DFT results

monoclinic Ti$_{2}$MoTe$_{6}$ [C2/m] by r2SCAN+rVV10 -> distance to the convex hull 65 meV/atom, atomization energy per atom 4.02 eV/atom, DOS at the Fermi level 0.35 per eV per atom, bare linear specific-heat coefficient γ$_{b}$ 7.47 mJ/(mol K²), density 6.36 g/cm^3, ΔH$_{f}$ (incl. SOC) -0.588 eV/atom
monoclinic V$_{3}$Pd$_{7}$ [C2/m] by r²SCAN -> distance to the convex hull 23 meV/atom, atomization energy per atom 4.55 eV/atom, DOS at the Fermi level 0.78 per eV per atom, bare linear specific-heat coefficient γ$_{b}$ 18.5 mJ/(mol K²), density 10.2 g/cm^3
VO$_{2}$(R) (VO2) by PBEsol+DMFT -> γ 20.739 mJ/(mol K²)
YCo2B6 [Immm] by r²SCAN -> distance to the convex hull 40 meV/atom, atomization energy per atom 6.09 eV/atom, DOS at the Fermi level 0.26 per eV per atom, bare linear specific-heat coefficient γ$_{b}$ 5.49 mJ/(mol K²), density 5.72 g/cm^3
MoPt2-type VPt$_{2}$ by r²SCAN -> S$_{vib}$ at 50 K 9.9 J/(mol K), S$_{vib}$ at 100 K 35.1 J/(mol K), S$_{vib}$ at 200 K 76.5 J/(mol K), S$_{vib}$ at 298 K 104.4 J/(mol K), S$_{vib}$ at 600 K 155.1 J/(mol K), S$_{vib}$ at 1000 K 193.2 J/(mol K)
CaTiPt2Al [I-4m2] by r²SCAN -> distance to the convex hull 29 meV/atom, atomization energy per atom 5.36 eV/atom, DOS at the Fermi level 0.81 per eV per atom, bare linear specific-heat coefficient γ$_{b}$ 9.60 mJ/(mol K²), density 8.71 g/cm^3, ΔH$_{f}$ (incl. SOC) -1.010 eV/atom
tetragonal Sc$_{6}$Co$_{2}$Ni$_{3}$Pt [I4mm] by PBEsol+DMFT -> γ 27.83 mJ/(mol K²)
tetragonal ZrPd$_{2}$Bi [P4/mmm] by r²SCAN -> distance to the convex hull 104 meV/atom, atomization energy per atom 4.61 eV/atom, DOS at the Fermi level 0.34 per eV per atom, bare linear specific-heat coefficient γ$_{b}$ 3.24 mJ/(mol K²), density 10.75 g/cm^3, ΔH$_{f}$ (incl. SOC) -0.537 eV/atom